At the DFT (r2SCAN) level, K3Ca2BiO6 (space group C2/m) shows a volume of the conventional unit cell of 377.8 Å³ and a number of formula units Z of 2.